Simulation summary

Ca3AuN [Pnma, orthorhombic] was studied in r2SCAN, where its states at Fermi level with spin-orbit coupling equals 0.39 per eV per atom. Within r2SCAN+rVV10, tetragonal K2MgH4(001) on a cubic RbF(100) substrate is found to have a work of separation of 0.451 J/m², a shortest distance across of 2.74 Å and an interface dipole of 0.525 eV. Within r2SCAN, La2Pt3Ge [Pmm2, orthorhombic] is found to have a mean Bader basin volume (La) of 20.7 Å³, a mean Bader basin volume (Pt) of 25.0 Å³ and a mean Bader basin volume (Ge) of 19.5 Å³. Within r2SCAN, La3BiO3 [C2/m, monoclinic] is found to have a strongest infrared line of 281 cm-1, a strongest infrared line's intensity of 2294 km/mol, a total infrared intensity of 8084 km/mol and a highest polar longitudinal frequency of 509 cm-1. Neutral Br_Pb in BaPbHgO2Br2 [Cm, monoclinic] (28-atom host supercell) was studied in DD-r2SCANH, where its calculated widest gap near the Fermi level equals 2.711 eV, its calculated gap between filled and empty levels equals 2.711 eV, its net spin moment of the cell equals 1 μB and its largest spin moment on one atom equals 0.595 μB. Sb_In (site 1 of 2) in In3Te4 [R-3m, rhombohedral] (1/12 substitution) was studied in optPBE-vdW, where its substitution energy equals 0.56 eV. Ca2Rh2Ga3 [C2/m] was studied in r2SCAN, where its states at the Fermi level per eV per atom of its element (Ca 3d) equals 0.21, its states at the Fermi level per eV per atom of its element (Rh 4d) equals 0.32, its states at the Fermi level per eV per atom of its element (Ga 4s) equals 0.042 and its states at the Fermi level per eV per atom of its element (Ga 4p) equals 0.35. Tm3Sb [P42/n, tetragonal] was studied in r2SCAN (remark: 4f moments left out; the magnetic order is undecided), where its net moment equals 0.17 μB/atom. Within r2SCAN+rVV10, ordered SnTe0.75S0.25 [Pmn21, orthorhombic] is found to have a nearest neighbours (Sn–S) of 2.65 Å and a nearest neighbours (Sn–Te) of 3.07 Å. A (1 5 0)-oriented surface of V2MoO8 [Cmm2, orthorhombic] (a half-occupied layer of O termination above O, from the bulk band edges) was studied in r2SCAN+rVV10, where its surface electron affinity equals 7.44 eV. AgAlI4 [I-4, tetragonal] was studied in r2SCAN+rVV10, where its volume equals 38.4 Å³/atom. Within HSE06, Pd2InSb [P21/c] (remark: doubtful: it includes the strain energy of another functional's geometry) is found to have an energy of formation of -0.65 eV/atom.